Calculated properties

Q: What does r2SCAN+rVV10 shifted to the HSE06 gap give for C5H5BClNO2 (No. 14)?
A: The refractive index at long wavelengths is 1.75, the electronic permittivity is 3.05, the refractive index at 589 nm is 1.79, the birefringence at long wavelengths is 0.321, the birefringence at 589 nm is 0.359 and the Abbe number is 25.

Q: What does r2SCAN shifted to the HSE06 gap give for Pb2ScUS6 (P21/c)?
A: The refractive index at long wavelengths is 2.91, the electronic permittivity is 8.47, the refractive index at 589 nm is 3.41, the birefringence at long wavelengths is 0.046, the birefringence at 589 nm is 0.158 and the onset of direct absorption at 1 per μm is 2.16 eV.

Q: What does r2SCAN+U shifted to the HSE06 gap give for γ-lithium iron(III) oxide?
A: The refractive index at long wavelengths is 2.17, the electronic permittivity is 4.72, the refractive index at 589 nm is 2.28, the birefringence at long wavelengths is 0.099, the birefringence at 589 nm is 0.130 and the Abbe number is 15.
Experiment gives LiFeO2 (phase not stated) a refractive index of 2.14 (at 589 nm).

Task: estimate the r2SCAN shifted to the HSE06 gap + SOC result for Cs2PbS2O8 (No. 166).
Answer: refractive index at long wavelengths 1.73, electronic permittivity 3.01, refractive index at 589 nm 1.76, birefringence at long wavelengths 0.003, birefringence at 589 nm 0.004 and Abbe number 45

Q: What does r2SCAN+rVV10 shifted to the HSE06 gap give for C10H24AlNO (No. 2)?
A: The refractive index at long wavelengths is 1.60, the electronic permittivity is 2.56, the refractive index at 589 nm is 1.62, the birefringence at long wavelengths is 0.018, the birefringence at 589 nm is 0.018 and the Abbe number is 54.

Q: What does r2SCAN+rVV10 shifted to the HSE06 gap give for AgKTeBr6 (No. 149)?
A: The refractive index at long wavelengths is 2.14, the electronic permittivity is 4.60, the refractive index at 589 nm is 2.31, the birefringence at long wavelengths is 0.061, the birefringence at 589 nm is 0.103 and the Abbe number is 8.0.

Q: What does r2SCAN shifted to the HSE06 gap give for InLaSrO4 (No. 29)?
A: The refractive index at long wavelengths is 1.96, the electronic permittivity is 3.83, the refractive index at 589 nm is 2.00, the birefringence at long wavelengths is 0.009, the birefringence at 589 nm is 0.011 and the Abbe number is 34.

Task: estimate the r2SCAN shifted to the HSE06 gap result for BeZn3S4 (No. 215).
Answer: refractive index at long wavelengths 2.28, electronic permittivity 5.18, refractive index at 589 nm 2.35, Abbe number 23, onset of direct absorption at 1 per μm 4.04 eV and calculated onset above band gap 0.02 eV

Q: What does r2SCAN shifted to the HSE06 gap + SOC give for Li3BiO(OH)4·2H2O (P-1)?
A: The refractive index at long wavelengths is 1.76, the electronic permittivity is 3.08, the refractive index at 589 nm is 1.79, the birefringence at long wavelengths is 0.064, the birefringence at 589 nm is 0.074 and the Abbe number is 34.

Q: What does r2SCAN shifted to the HSE06 gap give for Mg2SrP2 (No. 164)?
A: The refractive index at long wavelengths is 2.60, the electronic permittivity is 6.75, the refractive index at 589 nm is 2.85, the birefringence at long wavelengths is 0.037, the birefringence at 589 nm is 0.045 and the onset of direct absorption at 1 per μm is 2.99 eV.

Task: estimate the r2SCAN+rVV10 shifted to the HSE06 gap result for ScHgBr3 (No. 148).
Answer: refractive index at long wavelengths 2.04, electronic permittivity 4.18, refractive index at 589 nm 2.17, birefringence at long wavelengths 0.010, birefringence at 589 nm 0.010 and onset of direct absorption at 1 per μm 2.53 eV

Task: estimate the r2SCAN shifted to the HSE06 gap result for Li2P3 (No. 12).
Answer: refractive index at long wavelengths 2.86, electronic permittivity 8.17, refractive index at 589 nm 3.24, birefringence at long wavelengths 0.333, birefringence at 589 nm 0.516 and onset of direct absorption at 1 per μm 1.60 eV

Task: estimate the r2SCAN+U shifted to the HSE06 gap result for V2Li4OF7 (No. 8).
Answer: refractive index at long wavelengths 1.86, electronic permittivity 3.48, birefringence at long wavelengths 0.898, birefringence at 589 nm 1.181 and onset of direct absorption at 1 per μm 1.36 eV

Task: estimate the r2SCAN shifted to the HSE06 gap result for K3RbH4 (No. 139).
Answer: refractive index at long wavelengths 1.59, electronic permittivity 2.52, refractive index at 589 nm 1.63, birefringence at long wavelengths 0.002, birefringence at 589 nm 0.002 and Abbe number 18

Task: estimate the r2SCAN+rVV10 shifted to the HSE06 gap result for Ba3TeO4Br2 (No. 38).
Answer: refractive index at long wavelengths 1.90, electronic permittivity 3.60, refractive index at 589 nm 1.93, birefringence at long wavelengths 0.090, birefringence at 589 nm 0.097 and Abbe number 34

Q: What does r2SCAN shifted to the HSE06 gap give for potassium pyrosulfate (No. 15)?
A: The refractive index at long wavelengths is 1.55, the electronic permittivity is 2.40, the refractive index at 589 nm is 1.56, the birefringence at long wavelengths is 0.005, the birefringence at 589 nm is 0.005 and the Abbe number is 82.

Q: What does r2SCAN+U shifted to the HSE06 gap give for CeRbCs2Cl6 (No. 225)?
A: The refractive index at long wavelengths is 1.52, the electronic permittivity is 2.33, the refractive index at 589 nm is 1.54, the Abbe number is 59, the onset of direct absorption at 1 per μm is 5.82 eV and the calculated onset above band gap is 1.30 eV.

Task: estimate the r2SCAN+rVV10 shifted to the HSE06 gap result for Ca8As5Cl (No. 82).
Answer: refractive index at long wavelengths 2.78, electronic permittivity 7.73, refractive index at 589 nm 3.31, birefringence at long wavelengths 0.037, birefringence at 589 nm 0.102 and onset of direct absorption at 1 per μm 2.30 eV

Q: What does r2SCAN+rVV10 shifted to the HSE06 gap give for RbFr2At3 (No. 164)?
A: The refractive index at long wavelengths is 1.79, the electronic permittivity is 3.21, the refractive index at 589 nm is 1.85, the birefringence at long wavelengths is 0.005, the birefringence at 589 nm is 0.006 and the Abbe number is 20.

Task: estimate the r2SCAN shifted to the HSE06 gap result for Er2CdS4 (Fd-3m) (remark: 4f levels left out).
Answer: refractive index at long wavelengths 2.33, electronic permittivity 5.44, refractive index at 589 nm 2.50, onset of direct absorption at 1 per μm 2.40 eV, calculated onset above band gap 0.30 eV and onset of direct absorption at 10 per μm 3.90 eV

Q: What does r2SCAN+U shifted to the HSE06 gap give for W2ZnO6 (No. 9)?
A: The refractive index at long wavelengths is 2.76, the electronic permittivity is 7.60, the refractive index at 589 nm is 2.55, the birefringence at long wavelengths is 0.289, the birefringence at 589 nm is 0.763 and the onset of direct absorption at 1 per μm is 0.80 eV.

Task: estimate the r2SCAN shifted to the HSE06 gap result for yttrium oxyselenide (No. 139).
Answer: refractive index at long wavelengths 2.32, electronic permittivity 5.40, refractive index at 589 nm 2.43, birefringence at long wavelengths 0.201, birefringence at 589 nm 0.261 and Abbe number 16

Task: estimate the r2SCAN+rVV10 shifted to the HSE06 gap result for Ba3GeS5 (No. 62).
Answer: refractive index at long wavelengths 2.23, electronic permittivity 4.99, refractive index at 589 nm 2.33, birefringence at long wavelengths 0.036, birefringence at 589 nm 0.048 and Abbe number 17

Q: What does r2SCAN+rVV10 shifted to the HSE06 gap give for DyPr3Cs4S8 (No. 166)?
A: The refractive index at long wavelengths is 2.18, the electronic permittivity is 4.76, the refractive index at 589 nm is 2.29, the birefringence at long wavelengths is 0.077, the birefringence at 589 nm is 0.098 and the Abbe number is 13.